Calculated properties

At the a dielectric-dependent hybrid with spin–orbit coupling level, LaInO3/SrZrO3 on BaSn0.5Ti0.5O3(001) (remark: this method failed a lab check: barrier for electrons) shows an electron barrier from the first layer into the second of 0.344 eV.

At the HSE06 with spin–orbit coupling level, the Si$_{0.3125}$Ge$_{0.65625}$Sn$_{0.03125}$/Ge interface on a (001) Ge substrate shows an electron barrier from the first layer into the second of 0.101 eV, a hole barrier from the first layer into the second of -0.172 eV, a computed first layer's gap of 0.786 eV and a computed second layer's gap of 0.716 eV.

According to HSE06 with spin–orbit coupling, the ZnO/Mg$_{0.125}$Cd$_{0.0625}$Zn$_{0.8125}$O interface on a (10$\bar{1}$0) GaN substrate has an electron barrier from the first layer into the second of 0.009 eV, a computed first layer's gap of 2.475 eV and a computed second layer's gap of 2.544 eV.

According to HSE06 with spin–orbit coupling, the Ga$_{0.125}$Al$_{0.875}$P/GaAs interface on a (001) GaAs substrate has an electron barrier from the first layer into the second of 0.268 eV, a hole barrier from the first layer into the second of -0.824 eV, a computed first layer's gap of 1.860 eV and a computed second layer's gap of 1.304 eV.

At the a dielectric-dependent hybrid with spin–orbit coupling level, the PbSnO$_{3}$/LaIn$_{0.25}$Sc$_{0.75}$O$_{3}$ interface on a (001) PbSnO$_{3}$ substrate (remark: this method failed a lab check: barrier for electrons) shows an electron barrier from the first layer into the second of 2.762 eV.

According to HSE06 with spin–orbit coupling, the Ge0.6875Si0.3125/Si interface on a (001) Ge0.6875Si0.3125 substrate has an electron barrier from the first layer into the second of -0.621 eV, a hole barrier from the first layer into the second of 0.359 eV, a computed first layer's gap of 0.931 eV and a computed second layer's gap of 0.669 eV.

According to HSE06 with spin–orbit coupling, the Ga$_{0.9375}$In$_{0.0625}$N/AlN interface on a (0001) GaN substrate has an electron barrier from the first layer into the second of 1.544 eV, a computed first layer's gap of 2.962 eV and a computed second layer's gap of 5.080 eV.

At the HSE06 with spin–orbit coupling level, the In$_{0.125}$Ga$_{0.875}$As$_{0.8125}$P$_{0.1875}$/GaAs interface on a (001) GaAs substrate shows an electron barrier from the first layer into the second of 0.041 eV, a hole barrier from the first layer into the second of -0.039 eV, a computed first layer's gap of 1.302 eV and a computed second layer's gap of 1.304 eV.

According to HSE06 with spin–orbit coupling, the Ge$_{0.40625}$Si$_{0.59375}$/Ge$_{0.53125}$Si$_{0.46875}$ interface on a (001) Si$_{0.4375}$Ge$_{0.5625}$ substrate has an electron barrier from the first layer into the second of 0.129 eV, a hole barrier from the first layer into the second of -0.072 eV, a computed first layer's gap of 0.890 eV and a computed second layer's gap of 0.947 eV.

According to HSE06 with spin–orbit coupling, the MgS/Ge interface on a (110) GaAs substrate (remark: this method failed a lab check: barrier for electrons) has an electron barrier from the first layer into the second of -0.507 eV.

At the HSE06 with spin–orbit coupling level, the In$_{0.1875}$Al$_{0.8125}$As$_{0.25}$Sb$_{0.75}$/GaSb$_{0.875}$As$_{0.125}$ interface on a (110) InAs substrate shows an electron barrier from the first layer into the second of -0.544 eV, a hole barrier from the first layer into the second of -0.427 eV, a computed first layer's gap of 1.43 eV and a computed second layer's gap of 0.459 eV.

According to HSE06 with spin–orbit coupling, the Ga$_{0.5625}$Al$_{0.4375}$As/In$_{0.25}$Al$_{0.75}$As$_{0.5625}$P$_{0.4375}$ interface on a (001) GaAs substrate has an electron barrier from the first layer into the second of -0.235 eV, a hole barrier from the first layer into the second of 0.322 eV, a computed first layer's gap of 1.916 eV and a computed second layer's gap of 2.003 eV.

At the HSE06 with spin–orbit coupling level, GaAs0.0625Sb0.9375/AlAs on In0.4875Ga0.5125As(110) shows an electron barrier from the first layer into the second of 0.0809 eV, a hole barrier from the first layer into the second of 1.36 eV, a computed first layer's gap of 0.382 eV and a computed second layer's gap of 1.83 eV.

According to HSE06 with spin–orbit coupling, the InAs/Zn$_{0.4375}$Cd$_{0.5625}$S$_{0.3125}$Te$_{0.6875}$ interface on a (110) GaSb substrate (remark: this method failed a lab check: barrier for electrons) has an electron barrier from the first layer into the second of 0.799 eV.

According to HSE06 with spin–orbit coupling, the Ga0.1875Al0.8125P/AlP0.9375As0.0625 interface on a (110) AlP0.9375As0.0625 substrate has an electron barrier from the first layer into the second of -0.098 eV, a hole barrier from the first layer into the second of 0.070 eV, a computed first layer's gap of 2.236 eV and a computed second layer's gap of 2.208 eV.

According to HSE06 with spin–orbit coupling, the GaP$_{0.25}$As$_{0.75}$/Ga$_{0.875}$Al$_{0.125}$As interface on a (001) GaAs substrate has an electron barrier from the first layer into the second of -0.0722 eV, a hole barrier from the first layer into the second of 0.00503 eV, a computed first layer's gap of 1.51 eV and a computed second layer's gap of 1.44 eV.

According to HSE06 with spin–orbit coupling, the Ga$_{0.0625}$In$_{0.9375}$As/AlSb$_{0.5}$As$_{0.5}$ interface on a (001) GaSb substrate has an electron barrier from the first layer into the second of 1.08 eV, a hole barrier from the first layer into the second of 0.00250 eV, a computed first layer's gap of 0.241 eV and a computed second layer's gap of 1.32 eV.

According to HSE06 with spin–orbit coupling, the Ge$_{0.8125}$Si$_{0.1875}$/Si interface on a (001) Ge substrate has an electron barrier from the first layer into the second of -0.761 eV, a hole barrier from the first layer into the second of 0.406 eV, a computed first layer's gap of 0.824 eV and a computed second layer's gap of 0.469 eV.

According to a dielectric-dependent hybrid with spin–orbit coupling, the β-Ga$_{0.75}$Al$_{1.25}$O$_{3}$/β-Ga$_{1.75}$Al$_{0.25}$O$_{3}$ interface on a ($\bar{2}$01) β-Al$_{0.5}$Ga$_{1.5}$O$_{3}$ substrate has an electron barrier from the first layer into the second of -0.882 eV, a computed first layer's gap of 6.515 eV and a computed second layer's gap of 5.361 eV.

According to HSE06 with spin–orbit coupling, the AlP$_{0.25}$As$_{0.75}$/Ga$_{0.5}$Al$_{0.5}$As interface on a (001) GaAs substrate has an electron barrier from the first layer into the second of 0.394 eV, a hole barrier from the first layer into the second of -0.379 eV, a computed first layer's gap of 1.941 eV and a computed second layer's gap of 1.956 eV.

At the HSE06 with spin–orbit coupling level, the Ga$_{0.125}$In$_{0.875}$As/In$_{0.25}$Al$_{0.75}$As$_{0.8125}$Sb$_{0.1875}$ interface on a (001) In$_{0.625}$Al$_{0.375}$As substrate shows an electron barrier from the first layer into the second of 0.998 eV, a hole barrier from the first layer into the second of 0.213 eV, a computed first layer's gap of 0.362 eV and a computed second layer's gap of 1.57 eV.

According to HSE06 with spin–orbit coupling, the GaP/In$_{0.0625}$Ga$_{0.9375}$As$_{0.25}$P$_{0.75}$ interface on a (110) GaP substrate has an electron barrier from the first layer into the second of -0.114 eV, a hole barrier from the first layer into the second of -0.279 eV, a computed first layer's gap of 2.218 eV and a computed second layer's gap of 1.826 eV.

At the HSE06 with spin–orbit coupling level, In0.1875Ga0.8125As/In0.3125Ga0.6875P on GaAs(001) shows an electron barrier from the first layer into the second of 0.450 eV, a hole barrier from the first layer into the second of 0.475 eV, a computed first layer's gap of 1.035 eV and a computed second layer's gap of 1.960 eV.

At the HSE06 with spin–orbit coupling level, the GaAs/Zn$_{0.8125}$Mg$_{0.1875}$S$_{0.4375}$Se$_{0.5625}$ interface on a (110) GaAs substrate (remark: this method failed a lab check: barrier for electrons) shows an electron barrier from the first layer into the second of 0.066 eV.

At the HSE06 with spin–orbit coupling level, the GaP$_{0.0625}$As$_{0.9375}$/Ga$_{0.3125}$In$_{0.6875}$P interface on a (001) GaAs substrate shows an electron barrier from the first layer into the second of -0.0420 eV, a hole barrier from the first layer into the second of 0.358 eV, a computed first layer's gap of 1.35 eV and a computed second layer's gap of 1.67 eV.

According to HSE06 with spin–orbit coupling, the Ga$_{0.125}$In$_{0.875}$As/Al$_{0.625}$Ga$_{0.375}$As$_{0.5625}$Sb$_{0.4375}$ interface on a (110) In$_{0.375}$Al$_{0.625}$As substrate has an electron barrier from the first layer into the second of 0.956 eV, a hole barrier from the first layer into the second of 0.0829 eV, a computed first layer's gap of 0.418 eV and a computed second layer's gap of 1.46 eV.

According to HSE06 with spin–orbit coupling, the Mg0.375Hg0.625Se/MgTe0.5625S0.4375 interface on a (001) Mg0.375Hg0.625Se substrate has an electron barrier from the first layer into the second of 1.809 eV, a hole barrier from the first layer into the second of 0.110 eV, a computed first layer's gap of 0.945 eV and a computed second layer's gap of 2.864 eV.

According to a dielectric-dependent hybrid with spin–orbit coupling, AgTa0.25Nb0.75O3/YScO3 on SrTiO3(001) (remark: this method failed a lab check: barrier for electrons) has an electron barrier from the first layer into the second of 3.523 eV.

At the HSE06 with spin–orbit coupling level, the In$_{0.125}$Ga$_{0.875}$As$_{0.8125}$P$_{0.1875}$/Al$_{0.875}$In$_{0.125}$P interface on a (001) GaAs substrate shows an electron barrier from the first layer into the second of -0.134 eV, a hole barrier from the first layer into the second of 0.781 eV, a computed first layer's gap of 1.30 eV and a computed second layer's gap of 1.95 eV.

According to a dielectric-dependent hybrid with spin–orbit coupling, the β-Al$_{0.75}$In$_{0.5}$Ga$_{0.75}$O$_{3}$/β-Ga$_{2}$O$_{3}$ interface on a (001) β-Ga$_{2}$O$_{3}$ substrate has an electron barrier from the first layer into the second of -0.061 eV, a computed first layer's gap of 4.990 eV and a computed second layer's gap of 5.041 eV.

At the HSE06 with spin–orbit coupling level, the Si$_{0.21875}$Ge$_{0.75}$Sn$_{0.03125}$/Ge interface on a (110) Ge substrate shows an electron barrier from the first layer into the second of -0.014 eV, a hole barrier from the first layer into the second of -0.123 eV, a computed first layer's gap of 0.853 eV and a computed second layer's gap of 0.716 eV.

At the a dielectric-dependent hybrid with spin–orbit coupling level, the Sr0.5Ba0.5HfO3/LaLu0.75Al0.25O3 interface on a (001) Sr0.5Ba0.5HfO3 substrate (remark: this method failed a lab check: barrier for electrons) shows an electron barrier from the first layer into the second of 1.155 eV.